First-principles data

orthorhombic GaLaCaO4 (Pnma) was studied in r2SCAN meta-GGA, where its a-axis CTE at room temperature equals 6.9 ppm/K, its α_b (300 K) equals 5.7 ppm/K and its lattice thermal expansion coefficient (1/c)(dc/dT) at room temperature equals 7.0 ppm/K. hexagonal Ir3VZr2 (P63/mmc) was studied in r2SCAN meta-GGA, where its C11 equals 430 GPa, its C12 equals 132 GPa, its C13 equals 156 GPa, its C33 equals 404 GPa and its C44 equals 68.4 GPa. orthorhombic Cu6La2Ba4O13 (Fmmm) was studied in r2SCAN and HSE06, where its high-frequency relative permittivity equals 4.85, its ε_0 − ε_∞ equals 10.9, its index of refraction (n) equals 2.20, its birefringence magnitude equals 0.204, its optical reflectivity at photon energies below E_g equals 0.141 and its electronic polarizability α_e equals 49.0 Å³ per formula unit. Within r2SCAN meta-GGA, an orthorhombic Ag2SbBS4(110) slab (Pmn21) (top layer Sb, then S) is found to have a specific surface energy of 0.23 J/m^2. Within r2SCAN meta-GGA, monoclinic Zr2P2O12Se (Cc) is found to have a ρ of 3.18 g cm⁻³. Within r2SCAN meta-GGA, a trigonal NbAl2Sr3O9(0001) slab (P-3m1) (top layer Al, then SrO3) is found to have a vacuum work function of 1.96 eV. Within r2SCAN meta-GGA, tetrarooseveltite (bismuth orthoarsenate) (remark: without LO-TO splitting) is found to have a highest phonon wavenumber at q = 0 (without LO–TO splitting) of 809 1/cm. Within r2SCAN shifted to the HSE06 gap, trigonal CoKS2 (P-3m1) is found to have a theoretical absorption onset relative to the band gap of 0.62 eV, a direct absorption edge (α = 10 μm⁻¹) of 2.94 eV, a direct contribution to the absorption coefficient at 589 nm of 0.00 per μm and an ideal PCE at 0.5 μm absorber thickness (direct transitions only) of 5.3 %. Within r2SCAN meta-GGA, a (10-10)-oriented surface of demartinite (KSF) (top layer half a plane of K, then F) is found to have a specific surface energy of 0.31 J/m^2. tetragonal Nb4N3 was studied in r2SCAN meta-GGA, where its average linear thermal expansion coefficient at room temperature equals 7.0 ppm/K, its mean α_L (300–1000 K) equals 8.1 ppm/K, its fully quasi-harmonic thermal expansion coefficient at room temperature equals 7.3 ppm/K, its electronic contribution to the thermal expansion coefficient equals 0.1 ppm/K, its thermodynamic Gruneisen parameter (300 K) equals 2.19 and its thermal pressure slope α_V·K_T at room temperature equals 6.1 MPa/K. Within r2SCAN meta-GGA, monoclinic TiSc2N3 (C2/m) is found to have a ρ of 4.69 g cm⁻³, an energy above the convex hull of competing phases of 4 meV per atom, an E_coh per atom of 6.62 eV per atom and a total density of states (TDOS) at E_F of 0.24 per eV per atom. Within r2SCAN shifted to the HSE06 gap, monoclinic IrAsP (P21) is found to have a 589 nm refractive index for polarization 30° off the c-axis of 4.60, a refractive index n_b at 589 nm of 4.82 and a principal refractive index at 589 nm (52° from a) of 4.99. Within r2SCAN meta-GGA, (0001)-oriented Y3Si5 contact on (111)-oriented silicon, with nitrogen substituted for silicon at the interface (1.3×10¹⁴ per cm²) (remark: another sort of site lies lower; a lone dopant may differ; an idealized interface; this method failed its lab check) is found to have an energy of the dopant on an interfacial Si site with respect to the main interface site of 0.00 eV, an energy for Si-site substitution in the Y3Si5 interior with respect to the main interfacial site of 0.83 eV and a ΔE (interstitial in Y3Si5 interior minus main interface site) of 0.00 eV. Within r2SCAN meta-GGA, Th2N2Se (P-3m1) (at 600 K) is found to have a median phonon group velocity (heat-carrying modes, κ_max direction) of 1.6 km/s and a median lifetime of phonons carrying heat along the best-conducting direction of 12 ps. hexagonal PbHf4C3 (P63/mmc) was studied in r2SCAN+rVV10, where its incompressibility equals 181 GPa. Within EAM (force field), tetragonal Pd2Ta3 (I4/mmm) (-2% biaxial strain in the (001) plane) is found to have an E(ε) − E(0) of 4.860 meV per atom and an average in-plane stress (tensile positive) of -2.172 GPa.